Calculated properties

We ran r2SCAN+rVV10 on orthorhombic AuAsTe in No. 29 and found that its volume of the conventional unit cell (12 atoms) is 308.8 Å³.
When orthorhombic Tl2O2FI in No. 25 is calculated with vdW-DF2, the unit cell volume (6 atoms) is 136.1 Å³ and the volume per atom is 22.69 Å³.
We ran rev-vdW-DF2 on tetragonal MgCd3Se4 in No. 121 and found that its cell volume is 453.6 Å³, its number of atoms in the cell is 16 and its volume per atom is 28.35 Å³.
We ran DFT-r2SCAN on tetragonal TiAu8 in No. 139 and found that its volume of the conventional unit cell (Z = 2) is 313.0 Å³ and its volume per atom is 17.39 Å³.
When wurtzite AlN in P63mc is calculated with DFT-PBE, the unit-cell volume (4 atoms) is 42.51 Å³ and the volume per atom is 10.63 Å³.
When monoclinic Nb2Pd5Te5 in No. 5 is calculated with r2SCAN+rVV10, the cell volume (24 atoms) is 582.7 Å³.
We ran AM05 on chalcocyanite (copper(II) sulfate) and found that its conventional cell volume is 280.3 Å³ and its number of formula units Z is 4.
We ran DFT-PBEsol on orthorhombic Hg2MgSTe2 in No. 44 and found that its volume of the conventional unit cell is 366.5 Å³ and its number of formula units Z is 2.